With r2SCAN+rVV10 with HSE06 band edges, we obtain for a Cs$_{\mathrm{Cd}}$ center in CsNiCl3-type CsCdBr$_{3}$ (at the allowed chemical potentials that minimize its formation energy) (remark: further charges may be stable) a defect formation energy at the valence band maximum (q = 0) of 2.26 eV and a defect formation energy at the valence band maximum (q = -1) of 3.59 eV.

Calculations on B$_{4}$C [#8] with r2SCAN yield a one-dimensional rms displacement of B atoms at 298 K of 0.056 Å and a one-dimensional rms displacement of C atoms at 298 K of 0.053 Å.